When BaCo₆As₂ (P4/mmm) is calculated with BEEF-vdW (remark: doubtful), the cell volume (9 atoms) is 143.9 Å³ and the volume per atom is 15.99 Å³. We ran PET-OMat-S (machine-learned potential) on Na₃HoCl₆ (P2₁/c) and found that its unit-cell volume is 520.4 Å³, its number of formula units Z is 2 and its volume per atom is 26.02 Å³. When ordered Sn₀.₁₂₅Si₀.₈₇₅C (P3m1) is calculated with SevenNet-l3i5 (machine-learned potential), the cell volume (16 atoms) is 179.1 Å³. When Cu₃Al₂GaSe₆ (C2) is calculated with r2SCAN+D3(BJ), the unit cell volume (24 atoms) is 507.1 Å³ and the volume per atom is 21.13 Å³. We ran r2SCAN+rVV10 on AlNb₂Te₄ (P2₁/c) and found that its volume of the unit cell (28 atoms) is 744.2 Å³. When ordered Cd₀.₅Zn₀.₅Se (P4̄m2) is calculated with MS2, the volume of the unit cell is 102.0 Å³ and the number of atoms in the cell is 4. When C₉H₁₀EuN₃O₉ (P1̄) is calculated with r2SCAN+rVV10, the unit cell volume is 642.6 Å³ and the number of formula units Z is 2. We ran PET-OMAD-S (machine-learned potential) on Na2LiGa3S3Se3 (P31m) and found that its unit-cell volume (12 atoms) is 231.6 Å³. When Rb2TaNbO6 (P4/mmm) is calculated with r2SCAN meta-GGA, the cell volume V (10 atoms) is 133.3 Å³ and the volume per atom is 13.33 Å³. We ran SevenNet-l3i5 (machine-learned potential) on Au₂In₂SnSb (R3m) and found that its volume of the conventional unit cell (hexagonal axes) is 464.4 Å³ and its number of atoms in the cell is 18. We ran DFT (PBEsol) on IrPt₃Al₄ (Pm) and found that its volume of the unit cell (Z = 1) is 119.7 Å³ and its volume per atom is 14.96 Å³. When LaAuO (P4/nmm) is calculated with HSE06 hybrid DFT, the unit cell volume is 124.9 Å³ and the number of formula units Z is 2. We ran r2SCAN meta-GGA on NaCa2AlS4 (I-42m) and found that its unit cell volume is 414.7 Å³ and its number of atoms in the cell is 16. When TaCoNi₂Si₅ (Imm2) is calculated with DFT (PBEsol), the unit cell volume (Z = 2) is 245.4 Å³. When La₄Al₂O (I4/mmm) is calculated with mBEEF, the cell volume is 400.8 Å³ and the number of atoms in the cell is 14. We ran PBE+D3 on Li₃In (Fm3̄m) and found that its conventional cell volume is 284.4 Å³, its number of atoms in the cell is 16 and its volume per atom is 17.77 Å³. When YW₄B (Pmmn) is calculated with r2SCAN meta-GGA, the unit cell volume (48 atoms) is 788.6 Å³. We ran r2SCAN meta-GGA on AlZrV₂O₆ (R3) and found that its conventional cell volume (hexagonal axes, 30 atoms) is 312.0 Å³. We ran DFT (PBEsol) on In₅GaN₆ (P31m) and found that its conventional cell volume (12 atoms) is 176.5 Å³. We ran PBE+U on GdRu₂B₂ (Fddd) and found that its volume of the unit cell (Z = 8) is 584.0 Å³. We ran DFT (PBE) on Lu (P63/mmc) and found that its cell volume (2 atoms) is 58.40 Å³. When yttrium orthoscandate (P6₃/mmc) is calculated with DFT (PBEsol), the cell volume V (Z = 2) is 132.9 Å³. When wurtzite magnesium selenide (P6₃mc) is calculated with DFT (PBEsol), the unit-cell volume is 104.6 Å³, the number of formula units Z is 2 and the volume per atom is 26.15 Å³. When WSnS4 (P-6m2) is calculated with DFT-LDA, the cell volume V (Z = 1) is 113.1 Å³.